DFT results

Tc<sub>3</sub>Si in Fm-3m; DFT-r2SCAN; net magnetic moment: 0.00 μB/atom
Bi<sub>5</sub>Al<sub>3</sub>Br<sub>12</sub> in R-3c; r2SCAN+rVV10; bulk modulus: 19 GPa
Si<sub>2</sub>(CN<sub>2</sub>)N<sub>2</sub> in Aea2; DFT-r2SCAN; electron mass (along b): 0.66 m_e; electron mass (along c): 0.94 m_e; electron mass (along a): 7.0 m_e
BaAl<sub>2</sub>Se<sub>4</sub> in I422; r2SCAN+rVV10; electron mass (in the ab plane): 0.58 m_e; electron mass (along c): 0.45 m_e
CuIn<sub>5</sub>Se<sub>4</sub>S<sub>4</sub> in P-42m; HSE06+SOC; undoped conductivity over relaxation time (900 K): 0.0029 ×10¹⁸ per Ω m s
Y<sub>2</sub>Pd<sub>2</sub>Pt<sub>4</sub>P in I4/mmm; DFT-r2SCAN; states at the Fermi level per eV per atom of its element (Y 4d): 0.39; states at the Fermi level per eV per atom of its element (Pd 4d): 0.18; states at the Fermi level per eV per atom of its element (Pt 5d): 0.28; states at the Fermi level per eV per atom of its element (P 3p): 0.24
Mg<sub>2</sub>GaSbO<sub>6</sub> in R3, at 600 K; DFT-r2SCAN; lattice thermal conductivity within one 100 nm grain (a): 4.0 W/(m K); lattice thermal conductivity within one 100 nm grain (b): 4.0 W/(m K); lattice thermal conductivity within one 100 nm grain (c): 4.2 W/(m K)
Sc<sub>3</sub>Pd<sub>2</sub>Zn<sub>7</sub> in R-3m; DFT-r2SCAN; unscreened plasma energy of free electrons: 4.31 eV; least unscreened plasma energy over polarisations: 4.23 eV; lowest plasmon: 12.25 eV; plasmonic quality −ε1/ε2 at 633 nm: 0.74; sunlight absorbed by an opaque piece: 34 %; daylight through a 10 nm film: 44 %
Ba2Ag3InSn4 in P-4m2; Eliashberg theory (on r2SCAN's linear response, with PBEsol's spin-orbit correction); Sommerfeld coefficient γ in r2SCAN, with any correction for spin-orbit coupling: 17.00 mJ/(mol K²); superconducting temperature by anisotropic Eliashberg theory in r2SCAN, with any correction for spin-orbit coupling: 1.8 K; electron-phonon coupling λ: 0.69; superconducting temperature by isotropic Eliashberg theory: 1.6 K; London penetration depth without defects in r2SCAN, with any correction for spin-orbit coupling: 63 nm; coherence length without defects: 325 nm
A-type Dy<sub>2</sub>O<sub>3</sub>, substitutional Mg impurity at the Dy site (MgDy); r2SCAN with HSE06 band edges (remark: further charges may be stable); zero phonon line (electron capture at charge 0): 4.76 eV; relaxation energy (electron capture at charge 0): 1.49 eV; mean phonon energy (electron capture at charge 0): 46 meV; classical barrier to nonradiative capture (electron capture at charge 0): 1.80 eV; emission peak if radiative (electron capture at charge 0): 3.28 eV; emission width at 300 K (electron capture at charge 0): 0.73 eV
Na<sub>2</sub>BaSrB<sub>2</sub>O<sub>6</sub> in Cm; DFT-r2SCAN (remark: doubtful); hole mass (harmonic mean over directions): 2.244 m_e
AlIrBr6 in C2; r2SCAN+rVV10 shifted to the HSE06 gap; onset of direct absorption at 1 per μm: 3.41 eV; calculated onset above band gap: 0.20 eV; onset of direct absorption at 10 per μm: 3.56 eV; direct absorption at 589 nm: 0.00 per μm; efficiency of an ideal solar cell 0.5 μm thick by direct absorption: 1.7 %